DFT results

formula & space group & case & functional & result & measured \\
\hline
chromium (Cr) & Im-3m, No. 229 & - & PET-OMAD-S (machine-learned potential) & orientation-averaged linear thermal expansion coefficient αL(300 K) 8.617 10⁻⁶/K; macroscopic Grüneisen parameter at 300 K 1.925; isobaric heat capacity at 300 K 22.49 J/(mol K); standard entropy at 298.15 K 23.02 J/(mol K) & linear thermal expansion coefficient = 6.2 10⁻⁶/K (273 to 373 K), Grüneisen parameter = 1.3 (from cV/beta extrapolated to 0 K), heat capacity = 23.9 J/(mol K) (at STP), standard entropy = 24 J/(mol K) (298 K) \\
AgCo7 & Fmm2, No. 42 & +3% equibiaxial strain in (001) & PBEsol+DMFT & electronic specific heat coefficient 173.20 mJ/(mol K²) & - \\
cubic antiperovskite Ca3SbN & - & - & r²SCAN, harmonic & ω_upper/ω_lower of the lowest phonon gap (r2SCAN, 1 if none) 1; vibrational zero-point energy at the r²SCAN level 38.0 meV per atom; r2SCAN phonon entropy Sph(298 K) 151.0 J/(mol K) & - \\
Ga2Ir2Co2FeTi & P-4m2, No. 115 & - & r²SCAN & E_hull 25 meV per atom; E_coh 5.38 eV per atom; DOS(EF) 0.18 per eV per atom; unrenormalized Sommerfeld coefficient γ0 3.44 mJ/(mol K²); D_calc 11.75 g/cm^3; heat of formation with spin-orbit effects included -0.529 eV per atom & - \\
YCo2NiGa4 & R-3m & - & PBEsol+DMFT & electronic specific heat coefficient 15.096 mJ/(mol K²) & - \\
IrCoLa & C2/m, No. 12 & - & r²SCAN & E_hull 109 meV per atom; E_coh 5.68 eV per atom; DOS(EF) 0.47 per eV per atom; unrenormalized Sommerfeld coefficient γ0 3.36 mJ/(mol K²); D_calc 11.92 g/cm^3; heat of formation with spin-orbit effects included -0.416 eV per atom & - \\
Al5W & R-3c, No. 167 & - & r²SCAN & E_hull 13 meV per atom; E_coh 4.49 eV per atom; DOS(EF) 0.24 per eV per atom; unrenormalized Sommerfeld coefficient γ0 3.36 mJ/(mol K²); D_calc 5.83 g/cm^3; heat of formation with spin-orbit effects included -0.155 eV per atom & Al5W (δ, hexagonal, P63): density = 5.71 g/cm³ (X-ray) \\
RhCoTi2 & P4/mmm, No. 123 & - & r²SCAN & E_hull 14 meV per atom; E_coh 5.48 eV per atom; DOS(EF) 0.75 per eV per atom; unrenormalized Sommerfeld coefficient γ0 7.12 mJ/(mol K²); D_calc 7.55 g/cm^3 & - \\
MnAg2GeS4 & I-4, No. 82 & - & r²SCAN & vibrational entropy S_vib at T = 50 K 52.8 J/(mol K); vibrational entropy S_vib at T = 100 K 115.2 J/(mol K); vibrational entropy S_vib at T = 200 K 214.4 J/(mol K); vibrational entropy S_vib at T = 298 K 284.0 J/(mol K); vibrational entropy S_vib at T = 600 K 416.8 J/(mol K); vibrational entropy S_vib at T = 1000 K 517.6 J/(mol K) & - \\
In2Au7SrSi2 & C2/m, No. 12 & - & r²SCAN & E_hull 82 meV per atom; E_coh 3.59 eV per atom; DOS(EF) 0.36 per eV per atom; unrenormalized Sommerfeld coefficient γ0 10.3 mJ/(mol K²); D_calc 11.23 g/cm^3; heat of formation with spin-orbit effects included -0.271 eV per atom & - \\
Ga3W2Ti4C3 & C2/c, No. 15 & - & r²SCAN & E_hull 0.0 meV per atom; E_coh 6.16 eV per atom; DOS(EF) 0.31 per eV per atom; unrenormalized Sommerfeld coefficient γ0 8.9 mJ/(mol K²); D_calc 8.38 g/cm^3; heat of formation with spin-orbit effects included -0.651 eV per atom & - \\
Mo2BGe & P63/mmc, No. 194 & - & PBEsol+DMFT & electronic specific heat coefficient 4.776 mJ/(mol K²) & - \\